DFT results

GeRuS in Pmn21, at 600 K by DFT (r2SCAN) → median mean free path of heat carriers 31 nm, median vg (heat carriers) 3.2 km s⁻¹, thermal-conductivity-weighted median phonon lifetime 8.9 ps
LiSr2BeB3O8 in P2_1/c, No. 14 by DFT (r2SCAN) → rms displacement of Li along the a axis at 298 K 0.141 Å, rms displacement u_rms of Li along [010] at T = 298 K 0.111 Å, 298 K rms displacement ⟨u_c²⟩^(1/2) of lithium atoms 0.111 Å, rms displacement of Sr along the a axis at 298 K 0.095 Å, rms displacement u_rms of Sr along [010] at T = 298 K 0.086 Å, 298 K rms displacement ⟨u_c²⟩^(1/2) of strontium atoms 0.094 Å
Y5AuAl4 in P4/mmm by DFT (r2SCAN) → elastic stiffness constant C11 93.8 GPa, elastic stiffness constant C12 61.3 GPa, elastic stiffness constant C13 58.5 GPa, elastic stiffness constant C33 90.7 GPa, elastic stiffness constant C44 58.6 GPa, elastic stiffness constant C66 59.8 GPa
GaMo3N5 in R-3m by DFT (r2SCAN) → crystallographic density Dx 7.08 g/cm^3, energy relative to competing phases 298 meV atom⁻¹, cohesive energy per atom 5.14 eV atom⁻¹, Fermi-level density of states 0.44 per eV per atom
CsB3O5 in P2_12_12_1, No. 19 by hybrid DFT (HSE06) → formation energy per atom -2.52 eV atom⁻¹
K8CsBr(01-11) in P3m1, No. 156 by r2SCAN+rVV10 → specific surface energy 0.15 J/m^2
Sr2N2F in C2/c by DFT (r2SCAN) → formation energy per atom -1.72 eV atom⁻¹
AlInS3, atomically thin sheet by DFT-LDA → valence band maximum below the vacuum level 7.02 eV